r2SCAN+rVV10 shifted to the HSE06 gap gives ordered Cs0.5Rb0.5YbP (P4mm, #99) a computed onset above band gap of 0.15 eV, an onset of direct absorption at 10 per μm of 1.80 eV, a direct absorption at 589 nm of 18 per μm and an efficiency of an ideal solar cell 0.5 μm thick by direct absorption of 26.5 %. r2SCAN shifted to the HSE06 gap predicts that AgPbCuO4 (Imma, #74) has a computed onset above band gap of 0.53 eV, an onset of direct absorption at 10 per μm of 1.43 eV, a direct absorption at 589 nm of 28 per μm and an efficiency of an ideal solar cell 0.5 μm thick by direct absorption of 17.1 %. r2SCAN+rVV10 shifted to the HSE06 gap gives SrSb2Te4 (Cmcm, #63) a computed onset above band gap of 0.14 eV, an onset of direct absorption at 10 per μm of 1.08 eV, a direct absorption at 589 nm of 63 per μm and an efficiency of an ideal solar cell 0.5 μm thick by direct absorption of 14.0 %. r2SCAN+rVV10 shifted to the HSE06 gap predicts that Tl4USe5 (I4/m) has a computed onset above band gap of 0.08 eV, an onset of direct absorption at 10 per μm of 1.65 eV, a direct absorption at 589 nm of 19 per μm and an efficiency of an ideal solar cell 0.5 μm thick by direct absorption of 29.2 %. r2SCAN shifted to the HSE06 gap gives NaO2 (sodium superoxide) (Pbca, #61) a computed onset above band gap of 0.28 eV, an onset of direct absorption at 10 per μm of 2.50 eV, a direct absorption at 589 nm of 0.00 per μm and an efficiency of an ideal solar cell 0.5 μm thick by direct absorption of 12.9 %. r2SCAN+rVV10 shifted to the HSE06 gap gives CrSiTe3 (chromium silicon telluride) (R-3, #148) a computed onset above band gap of 0.48 eV, an onset of direct absorption at 10 per μm of 1.51 eV, a direct absorption at 589 nm of 21 per μm and an efficiency of an ideal solar cell 0.5 μm thick by direct absorption of 19.0 %. r2SCAN+rVV10 shifted to the HSE06 gap gives WMo2S6 (P3m1, #156) a computed onset above band gap of 0.63 eV, an onset of direct absorption at 10 per μm of 2.27 eV, a direct absorption at 589 nm of 1.7 per μm and an efficiency of an ideal solar cell 0.5 μm thick by direct absorption of 14.1 %. r2SCAN shifted to the HSE06 gap predicts that Sr4BiO7 (P21, #4) has a computed onset above band gap of 0.08 eV, an onset of direct absorption at 10 per μm of 2.79 eV, a direct absorption at 589 nm of 0.00 per μm and an efficiency of an ideal solar cell 0.5 μm thick by direct absorption of 12.8 %. r2SCAN shifted to the HSE06 gap predicts that Li7Ba2CuN4 (Imm2, #44) has a computed onset above band gap of 0.06 eV, an onset of direct absorption at 10 per μm of 2.49 eV, a direct absorption at 589 nm of 4.6 per μm and an efficiency of an ideal solar cell 0.5 μm thick by direct absorption of 31.2 %. r2SCAN shifted to the HSE06 gap predicts that PbFCl-type lanthanum fluorosulfide has a computed onset above band gap of 0.94 eV, an onset of direct absorption at 10 per μm of 4.26 eV, a direct absorption at 589 nm of 0.00 per μm and an efficiency of an ideal solar cell 0.5 μm thick by direct absorption of 3.2 %. r2SCAN shifted to the HSE06 gap predicts that In2SnMoO8 (Cmmm) has a computed onset above band gap of 0.81 eV, an onset of direct absorption at 10 per μm of 3.64 eV, a direct absorption at 589 nm of 0.00 per μm and an efficiency of an ideal solar cell 0.5 μm thick by direct absorption of 3.1 %. r2SCAN+rVV10 shifted to the HSE06 gap predicts that GeSi2As3 (C2/m, #12) has a computed onset above band gap of 0.45 eV, an onset of direct absorption at 10 per μm of 2.51 eV, a direct absorption at 589 nm of 3.0 per μm and an efficiency of an ideal solar cell 0.5 μm thick by direct absorption of 18.1 %. r2SCAN+rVV10 shifted to the HSE06 gap predicts that Tl4PaSe4 (C2/m, #12) has a computed onset above band gap of 0.08 eV, an onset of direct absorption at 10 per μm of 3.60 eV, a direct absorption at 589 nm of 1.8 per μm and an efficiency of an ideal solar cell 0.5 μm thick by direct absorption of 20.4 %. r2SCAN+rVV10 shifted to the HSE06 gap gives GeVTe6 (C2/m) a computed onset above band gap of 0.43 eV, an onset of direct absorption at 10 per μm of 0.95 eV, a direct absorption at 589 nm of 49 per μm and an efficiency of an ideal solar cell 0.5 μm thick by direct absorption of 7.2 %. r2SCAN+rVV10 shifted to the HSE06 gap predicts that CaSn2Se3 (P-3m1, #164) has a computed onset above band gap of 0.56 eV, an onset of direct absorption at 10 per μm of 1.98 eV, a direct absorption at 589 nm of 15 per μm and an efficiency of an ideal solar cell 0.5 μm thick by direct absorption of 15.2 %. r2SCAN+rVV10 shifted to the HSE06 gap gives Rb3Os2Br9 (P63/mmc) a computed onset above band gap of 0.20 eV, an onset of direct absorption at 10 per μm of 3.23 eV, a direct absorption at 589 nm of 1.6 per μm and an efficiency of an ideal solar cell 0.5 μm thick by direct absorption of 17.4 %. r2SCAN shifted to the HSE06 gap gives Cu2HfTe2Se (C2/m, #12) a computed onset above band gap of 0.34 eV, an onset of direct absorption at 10 per μm of 1.61 eV, a direct absorption at 589 nm of 14 per μm and an efficiency of an ideal solar cell 0.5 μm thick by direct absorption of 10.7 %. r2SCAN shifted to the HSE06 gap with spin–orbit coupling gives Cs2ZnPo2 (Ibam) a computed onset above band gap of 0.11 eV, an onset of direct absorption at 10 per μm of 2.41 eV, a direct absorption at 589 nm of 5.6 per μm and an efficiency of an ideal solar cell 0.5 μm thick by direct absorption of 27.7 %. r2SCAN shifted to the HSE06 gap with spin–orbit coupling predicts that W3Te2Se4 (P-6m2, #187) has a computed onset above band gap of 0.53 eV, an onset of direct absorption at 10 per μm of 1.88 eV, a direct absorption at 589 nm of 17 per μm and an efficiency of an ideal solar cell 0.5 μm thick by direct absorption of 18.0 %. r2SCAN+rVV10 shifted to the HSE06 gap predicts that HgCd2Se3 (Cc, #9) has a computed onset above band gap of 0.02 eV, an onset of direct absorption at 10 per μm of 2.31 eV, a direct absorption at 589 nm of 8.6 per μm and an efficiency of an ideal solar cell 0.5 μm thick by direct absorption of 29.6 %. r2SCAN shifted to the HSE06 gap gives BaMg2MnH8 (P42/mmc, #131) a computed onset above band gap of 0.65 eV, an onset of direct absorption at 10 per μm of 4.28 eV, a direct absorption at 589 nm of 0.00 per μm and an efficiency of an ideal solar cell 0.5 μm thick by direct absorption of 6.3 %. r2SCAN+rVV10 shifted to the HSE06 gap predicts that Bi4In2S9 (P-3c1, #165) has a computed onset above band gap of 0.78 eV, an onset of direct absorption at 10 per μm of 2.47 eV, a direct absorption at 589 nm of 2.6 per μm and an efficiency of an ideal solar cell 0.5 μm thick by direct absorption of 13.0 %. r2SCAN shifted to the HSE06 gap predicts that ThMgIr2H6 (R-3m, #166) has a computed onset above band gap of 0.92 eV, an onset of direct absorption at 10 per μm of 1.99 eV, a direct absorption at 589 nm of 17 per μm and an efficiency of an ideal solar cell 0.5 μm thick by direct absorption of 10.3 %. r2SCAN shifted to the HSE06 gap with spin–orbit coupling gives Rb4AgAuBi2 (C2/m, #12) a computed onset above band gap of 0.46 eV, an onset of direct absorption at 10 per μm of 1.87 eV, a direct absorption at 589 nm of 26 per μm and an efficiency of an ideal solar cell 0.5 μm thick by direct absorption of 20.5 %.